r²SCAN, harmonic, at constant volume predicts that BaS₇ (No. 5) (element: Ba) has a harmonic heat capacity at 298 K by r2SCAN of 178.4 J/(mol K).
r²SCAN, harmonic, at constant volume predicts that BeGeN2 (Pna21) has a harmonic heat capacity at 298 K by r2SCAN of 58.0 J/(mol K).
r²SCAN+rVV10, harmonic, at constant volume gives GaNaTe₂ (No. 140) a harmonic heat capacity at 298 K by r2SCAN of 96.8 J/(mol K).
r²SCAN, harmonic, at constant volume gives Nb₂CaCN₂ (No. 194) a harmonic heat capacity at 298 K by r2SCAN of 114.0 J/(mol K).
r²SCAN, harmonic, at constant volume predicts that Be₄Ba₄Si₁₉ (No. 217) (element: Ba) has a harmonic heat capacity at 298 K by r2SCAN of 559 J/(mol K).
r²SCAN, harmonic, at constant volume predicts that ScNi3Si2 (P6/mmm) has a harmonic heat capacity at 298 K by r2SCAN of 132.0 J/(mol K).
r²SCAN, harmonic, at constant volume predicts that ScPt2In2 (P-3m1) has a harmonic heat capacity at 298 K by r2SCAN of 120.0 J/(mol K).
r²SCAN, harmonic, at constant volume gives V3GaC (Cmcm) a harmonic heat capacity at 298 K by r2SCAN of 100.5 J/(mol K).
r²SCAN, harmonic, at constant volume gives Hf2(CN2)N2 (P-3m1) a harmonic heat capacity at 298 K by r2SCAN of 119.0 J/(mol K).
r²SCAN, harmonic, at constant volume predicts that W₂BaO₆ (No. 12) (element: Ba) has a harmonic heat capacity at 298 K by r2SCAN of 169.2 J/(mol K).
r²SCAN, harmonic, at constant volume gives Mn₇Co₂N₉ (No. 12) a harmonic heat capacity at 298 K by r2SCAN of 364 J/(mol K).
r²SCAN, harmonic, at constant volume gives Ga₃O₄ (No. 12) a harmonic heat capacity at 298 K by r2SCAN of 130.2 J/(mol K).
r²SCAN, harmonic, at constant volume predicts that Mn₂TlS₄ (No. 10) has a harmonic heat capacity at 298 K by r2SCAN of 161.7 J/(mol K).
r²SCAN, harmonic, at constant volume gives L12 Rh₃Ta a harmonic heat capacity at 298 K by r2SCAN of 94.4 J/(mol K).
r²SCAN, harmonic, at constant volume gives Ra₂Si (No. 62) a harmonic heat capacity at 298 K by r2SCAN of 73.2 J/(mol K).
r²SCAN, harmonic, at constant volume predicts that AgAlTe2 (I-42d) has a harmonic heat capacity at 298 K by r2SCAN of 94.4 J/(mol K).